Simulation summary

According to r2SCAN, CaLa4Mg2 in R-3m has a Ca-site V_zz of -0.34 ×10²¹ V/m², a (V_xx − V_yy)/V_zz at the Ca site of 0.00, a magnitude of C_Q(Ca) of 0.337 MHz, a highest pure quadrupole resonance frequency of calcium of 0.072 MHz, a Mg-site V_zz of -0.22 ×10²¹ V/m² and a (V_xx − V_yy)/V_zz at the Mg site of 0.00.

At the r2SCAN level, LiNbO3-type LiO3Ta shows an electron polaron level depth (E_CBM − ε_pol) of 0.90 eV, an energy gain on self-trapping of an excess electron of 0.18 eV and a Ta-centered electron polaron level depth of 0.90 eV.

At the HSE06 level, Co_Ge in monoclinic Ca2Ge3O8 in C2/m (site 2a at 0 0 0) shows a (+/0) charge transition level above the VBM of 0.09 eV, a donor ionization energy (+/0) of 4.97 eV, an acceptor ionization energy (0/−) of 2.05 eV, a (0/−) charge transition level below the CBM of 3.01 eV, a (−/2−) charge transition level above the VBM of 4.23 eV and a (−/2−) charge transition level below the CBM of 0.83 eV.

According to r2SCAN, cubic SiZn23Zr6 in Fm-3m has a color coordinate L* of 78, a redness (a*) of 1, a CIE 1976 b* coordinate of 1 and a CIELAB chroma C* of 1.

According to r2SCAN, cubic Ho3N4Y in Pm-3m (remark: 4f levels left out) has a calculated band-gap energy of 0.46 eV.

At the r2SCAN with HSE06 band edges level, N_As in monoclinic As2Zn in P2_1/c (site 4e at 0.07 0.74 0.89, in the growth that favours it most) shows a defect formation energy at the valence band maximum (q = +2) of 2.73 eV, a defect formation energy at the valence band maximum (q = +1) of 2.24 eV, a defect formation energy at the valence band maximum (q = 0) of 2.01 eV and a defect formation energy at the valence band maximum (q = -2) of 4.59 eV.

According to PBEsol, orthorhombic BaCr2O5 in Pmmn has a Voigt–Reuss–Hill shear modulus of 36.94 GPa, a VRH-averaged elastic modulus E of 94.18 GPa, a maximum local spin moment of 1.468 μ_B, a VRH Poisson's ratio of 0.275 and an isotropic aggregate V_P of 4.954 km/s.

At the r2SCAN+U level, NpTaO5 in C2/c shows a magnitude of m_s(Np) with SOC of 1.58 μ_B.

According to HSE06, a neutral Co-on-Ru antisite (site 3 of 3) in Y2Ru3CoSi4 in P-4m2 (30-atom cell, from the pure elements) (remark: doubtful: it includes the strain energy of another functional's geometry) has an E_form of 0.83 eV.

At the r2SCAN+U level, BaPuO2 in R-3m shows a color coordinate L* of 61, a redness (a*) of 9, a CIE 1976 b* coordinate of 18 and a CIELAB chroma C* of 21.

At the r2SCAN level, Ir3S4 in C2/m shows a bulk resistivity times mean free path along the axis where the product is largest of 89.4 ×10⁻¹⁶ Ω m².

At the r2SCAN + spin-orbit coupling level, monoclinic Bi4CaS7 in Cm shows a spin splitting of the valence band of 0.00 meV, a VB spin-splitting coefficient α of 0.17 eV Å, a conduction-band spin splitting of 120 meV and a spin-splitting strength α in the conduction band of 1.1 eV Å.

At the r2SCAN level, orthorhombic CuS3SrY in Pnma shows a formation energy per atom of -1.96 eV atom⁻¹.

According to r2SCAN with HSE06 band edges, Te on Sb's site in AgNiSbS3 in P212121 has a (+/0) charge transition level above the VBM of 0.99 eV, a donor ionization energy (+/0) of 0.73 eV, an acceptor ionization energy (0/−) of 1.20 eV and a (0/−) charge transition level below the CBM of 0.53 eV.

At the LDA level, tetragonal Ba2O6SnTa in P4/mmm (at 12 GPa) shows a DOS within ~0.2 eV of E_F of 0.284 states/eV per atom.

At the r2SCAN level, CaFe5As3 in P21/m shows a N(E_F) of 0.40 per eV per atom.